PBEsol gives Ca₅As₇P (#8) a volume of the unit cell of 630.1 Å³, a number of formula units Z of 2 and a volume per atom of 24.24 Å³. r2SCAN+SOC predicts that InGaSbP (P4/nmm) has a cell volume of 183.0 Å³, a number of formula units Z of 2 and a volume per atom of 22.87 Å³. AM05 predicts that intermetallic Sc₃Au₂Zn (#123) has a volume of the unit cell (6 atoms) of 111.6 Å³. r²SCAN gives intermetallic CoNi₅Zn₆ (#65) a cell volume (Z = 2) of 278.6 Å³ and a volume per atom of 11.61 Å³. r²SCAN predicts that GeSi₃O₈ (#65) has a cell volume of 195.7 Å³ and a number of formula units Z of 2. r2SCAN+D3(BJ) gives the gallium tantalum oxide GaTaO₄ (#216) a unit cell volume of 597.1 Å³ and a number of atoms in the cell of 24. PBEsol predicts that AlGaAsSb (#160) has a volume of the conventional unit cell (hexagonal axes) of 618.4 Å³ and a number of formula units Z of 6. MACE-MPA-0+D3(BJ) (machine-learned potential) predicts that the cesium lead gallium chloride CsPbGaCl₆ (#149) has a cell volume V (9 atoms) of 315.3 Å³. r²SCAN predicts that intermetallic Rb₃NaMg₂Pb₂ (#6) has a cell volume of 334.6 Å³, a number of formula units Z of 1 and a volume per atom of 41.83 Å³. MACE-MPA-0 (machine-learned potential) gives the strontium niobium zirconium oxide Sr₂NbZrO₆ (#87) a unit cell volume of 279.1 Å³ and a number of atoms in the cell of 20. WC predicts that YAl2Si2 (P-3m1) has a unit cell volume (Z = 1) of 98.91 Å³ and a volume per atom of 19.78 Å³. PET-OMAD-S+D3(BJ) (machine-learned potential) gives villiaumite (NaF) a unit cell volume of 95.95 Å³, a number of atoms in the cell of 8 and a volume per atom of 11.99 Å³. r2SCAN+rVV10 predicts that BiSn2Se2I3 (Cmc21) has a volume of the conventional unit cell (32 atoms) of 1077 Å³ and a volume per atom of 33.65 Å³. PET-OMat-S (machine-learned potential) gives In (#139) a cell volume of 55.01 Å³ and a number of atoms in the cell of 2. PBE+D3(BJ) predicts that delta-GaSe (P63mc) has a conventional cell volume (Z = 8) of 391.6 Å³. SCAN predicts that the calcium fluoride CaF₂ (#225) has a unit cell volume (12 atoms) of 159.2 Å³ and a volume per atom of 13.26 Å³. LDA predicts that CaOs2Al3 (P4/mmm) has a unit cell volume (6 atoms) of 96.16 Å³. r2SCAN+U gives Cu4ZnMn2O8Te (C2/m) a unit cell volume of 409.0 Å³, a number of atoms in the cell of 32 and a volume per atom of 12.78 Å³. optB88-vdW predicts that YCd (Pm-3m) has a conventional cell volume (2 atoms) of 52.56 Å³ and a volume per atom of 26.28 Å³. r²SCAN gives TbMn2Ge2 (I4/mmm) a unit-cell volume (10 atoms) of 181.1 Å³ and a volume per atom of 18.11 Å³. rVV10 predicts that Xe (#69) has a cell volume V of 478.1 Å³, a number of atoms in the cell of 8 and a volume per atom of 59.76 Å³. PBE+D3(BJ) predicts that the titanium tin selenide TiSnSe₄ (#10) has a unit cell volume (Z = 1) of 140.1 Å³ and a volume per atom of 23.35 Å³. PBEsol predicts that the hafnium aluminum carbide Hf₅Al₂C₃ (#166) has a unit cell volume (hexagonal axes, Z = 3) of 465.0 Å³ and a volume per atom of 15.50 Å³. PBEsol gives intermetallic Nb₅Bi (#65) a volume of the conventional unit cell of 222.2 Å³ and a number of formula units Z of 2. r²SCAN gives the scandium molybdenum boride ScMoB₂ (#38) a unit cell volume of 91.28 Å³ and a number of formula units Z of 2. PBE gives orthorhombic BaI₂ a volume of the conventional unit cell (Z = 4) of 528.1 Å³ and a volume per atom of 44.01 Å³. PET-OMat-S (machine-learned potential) predicts that the potassium lanthanum platinum antimonide KLaPt₂Sb₂ (#25) has a unit cell volume (6 atoms) of 162.4 Å³. r²SCAN predicts that the magnesium vanadium nitride MgV₂N₃ (#8) has a volume of the conventional unit cell (Z = 4) of 215.5 Å³. PET-OMat-S (machine-learned potential) gives intermetallic Sc₄Ag₂TlAl (#166) a cell volume V (hexagonal axes, 24 atoms) of 505.8 Å³. EAM (force field) gives intermetallic WMo₂Al (#40) a unit cell volume of 264.1 Å³ and a number of formula units Z of 4. PET-MAD-S 1.6 (machine-learned potential) predicts that MoTi₄C₂N₃ (#160) has a cell volume (hexagonal axes) of 296.2 Å³ and a number of formula units Z of 3. r²SCAN predicts that K5BiMoO4 (P-42m) has a volume of the unit cell of 328.4 Å³ and a number of formula units Z of 1.